Sr$_{2}$BiAlO$_{6}$ in P2$_{1}$/c was studied in r2SCAN, where its energy above hull equals 21 meV/atom, its cohesive energy equals 5.14 eV/atom, its density equals 6.72 g/cm³ and its formation energy with spin-orbit coupling equals -2.438 eV/atom. In the lab, CaMn0.5Ta0.5O3 (alloy, orthorhombic perovskite, Pnma) shows a density of 5.811 g/cm³ (X-ray density). Within r2SCAN+U, Ca2MnTaO6 in P21/m is found to have an energy above hull of 13 meV/atom, a density of 5.80 g/cm³ and a formation energy with spin-orbit coupling of -3.079 eV/atom. Tl$_{2}$TiF$_{6}$ in P-3m1 was studied in r2SCAN, where its energy above hull equals 0.0 meV/atom, its cohesive energy equals 4.57 eV/atom, its density equals 6.53 g/cm³ and its formation energy with spin-orbit coupling equals -2.954 eV/atom. Within r2SCAN, jarlite-type Na$_{2}$Sr$_{7}$Al$_{6}$F$_{34}$ is found to have an energy above hull of 0.0 meV/atom, a cohesive energy of 5.34 eV/atom and a density of 3.96 g/cm³. Within r2SCAN+rVV10, C$_{10}$H$_{12}$CoN$_{6}$O$_{6}$ in C2/c is found to have an energy above hull of 140 meV/atom, a cohesive energy of 4.92 eV/atom and a density of 1.91 g/cm³. In the lab, CuAlO(AsO4) (P21/c) shows a density of 3.93 g/cm³ (urusovite, calculated from X-ray cell). Within r2SCAN, CuAlO(AsO$_{4}$) in P2$_{1}$/c is found to have an energy above hull of 0.0 meV/atom, a cohesive energy of 4.89 eV/atom and a density of 3.92 g/cm³. Within r2SCAN+U, CuRh$_{2}$O$_{6}$ in P4$_{2}$/mnm is found to have an energy above hull of 81 meV/atom and a density of 6.62 g/cm³. Within r2SCAN+U, Cs$_{4}$Np$_{3}$O$_{10}$ in I4/mmm is found to have an energy above hull of 70 meV/atom and a density of 7.38 g/cm³. CuZn$_{2}$IrO$_{6}$ in P2$_{1}$/c was studied in r2SCAN, where its energy above hull equals 66 meV/atom, its cohesive energy equals 4.15 eV/atom, its density equals 7.66 g/cm³, its formation energy with spin-orbit coupling equals -1.057 eV/atom and its cohesive energy with spin-orbit coupling equals 4.08 eV/atom. CsHoBeS$_{3}$ in Cmcm was studied in r2SCAN+rVV10 (remark: 4f levels left out), where its energy above hull equals 23 meV/atom and its density equals 4.40 g/cm³. Within r2SCAN, Sr$_{6}$YRh(BO$_{3}$)$_{6}$ in R-3 is found to have an energy above hull of 0.0 meV/atom, a cohesive energy of 6.35 eV/atom and a density of 4.51 g/cm³. Within r2SCAN+rVV10, DyHI$_{2}$ in R3m (remark: 4f levels left out) is found to have an energy above hull of 0.0 meV/atom, a density of 6.59 g/cm³ and a formation energy with spin-orbit coupling of -1.385 eV/atom.